formula & space group & functional & average nearest-neighbor distance at the 12-coordinate Ga site [Å] \\
\hline
Ti3Ga7 & C2/m & PBEsol & 2.784 \\